Task: estimate the a search for the first decomposition (r2SCAN), in part estimated by learned potentials result for TlSr2O3Cl (space group P-6m2).
Answer: energy required to liberate one O2 molecule 2.88 eV per molecule and first-step weight loss due to O2 release 3.5 %

Q: What does r2SCAN+rVV10 give for monoclinic Be2AlF7 (space group P21)?
A: The atomic volume is 11.6 A^3/atom.

Task: estimate the DFT (r2SCAN) result for monoclinic Ba2CuNiN2 (space group P21/m) (spin polarization neglected).
Answer: density 5.72 g cm⁻³, cohesive energy (E_coh) 4.22 eV/atom and DOS at EF 0.307 per eV per atom

Task: estimate the r2SCAN+rVV10 result for Li7F (space group P-3m1).
Answer: formation enthalpy -0.76 eV/atom

Q: What does DFT (r2SCAN) give for monoclinic Ac4Cu3IrO12 (space group C2/m)?
A: The density is 9.76 g cm⁻³, the cohesive energy (E_coh) is 5.61 eV/atom and the DOS at EF is 0.188 per eV per atom.

Task: estimate the DFT-PBEsol result for B2 RhAl (space group Pm-3m) (-1% uniaxial strain along [111]).
Answer: atomic volume 13.1 A^3/atom

Task: estimate the DFT-PBEsol result for ScIrPd2H2 (space group I4/mmm).
Answer: atomic volume 11.1 A^3/atom

Q: What does DFT (r2SCAN) give for CsNb3Sn5 (space group P6/mmm)?
A: The root mean square Fermi velocity is 5.52 10⁵ m/s and the ratio of the second-smallest to the smallest plasma frequency is 3.3.

Task: estimate the DFT (r2SCAN) result for CaBr2F8 (space group P4/mcc).
Answer: density 3.06 g cm⁻³, E_compound − E_competing phases -4 meV per atom and cohesive energy (E_coh) 2.90 eV/atom

Task: estimate the DFT (r2SCAN) result for cubic InPb3 (space group Pm-3m).
Answer: formation enthalpy 0.01 eV/atom

Task: estimate the r2SCAN with independent particles and G0W0's gap, where absorption reaches 1 per μm result for trigonal SrSn4Ta4O15 (space group P-3m1) (gap: G0W0, wavelength: 285, thickness: 500) (remark: 0.42 eV above the gap).
Answer: photon energy at which the absorption coefficient reaches 1 μm⁻¹ 3.92 eV

Task: estimate the r2SCAN, from the optical spectrum result for orthorhombic SrAu2 (space group Imma).
Answer: ωp,intra 4.73 eV

Q: What does DFT (r2SCAN) give for tetragonal RbFeO2 (space group P41212)?
A: The density is 4.20 g cm⁻³, the E_compound − E_competing phases is -118 meV per atom and the cohesive energy (E_coh) is 4.56 eV/atom.

Task: estimate the r2SCAN+rVV10 result for ThSbTe (space group P4/nmm).
Answer: atomic volume 29.8 A^3/atom

Q: What does PBE+D3(BJ) give for an atomically thin sheet of monoclinic ZrSnS2Se2 (space group P2/m) (3-layer stack)?
A: The cleaving energy is 0.40 J/m^2.

Task: estimate the DFT (r2SCAN) result for tetragonal RbZnScF6 (space group P42/mmc) (spin polarization neglected).
Answer: density 3.79 g cm⁻³ and cohesive energy (E_coh) 4.71 eV/atom

Q: What does r2SCAN+rVV10 give for PbBeF4 (space group P4/n)?
A: The density is 6.68 g cm⁻³ and the cohesive energy (E_coh) is 4.82 eV/atom.

Task: estimate the r2SCAN+rVV10 result for tetragonal CdInAlTe4 (space group I-4).
Answer: density 5.41 g cm⁻³, E_compound − E_competing phases 8 meV per atom and cohesive energy (E_coh) 3.04 eV/atom

Q: What does DFT (r2SCAN) give for tetragonal ThSiSe (space group I4/mmm)?
A: The formation enthalpy is -1.35 eV/atom.

Q: What does SCAN give for GaBP2 (space group P3m1)?
A: The theoretical Eg (direct) is 1.340 eV.

Q: What does DFT (r2SCAN) give for Ge_Ga in trigonal GaAs (space group P3m1) (substituted fraction x = 1/18) (remark: doubtful: it includes the strain energy of another functional's geometry)?
A: The ΔE_sub is 1.52 eV.

Task: estimate the DFT (r2SCAN) result for orthorhombic Na3InSiO5 (space group Pna21).
Answer: theoretical VBM–CBM gap 2.49 eV

Task: estimate the DFT (LDA) result for a (0001)-oriented hexagonal In surface (space group P63/mmc) (13.6 Å slab).
Answer: γ_surf 0.50 J/m^2
In the lab, In (phase not stated) shows a mean surface energy of 0.674 J/m² (high temperature, printed temperature unit doubtful).

Q: What does r2SCAN+rVV10 give for hexagonal LiBaBi (space group P63/mmc)?
A: The theoretical smallest direct gap is 1.03 eV.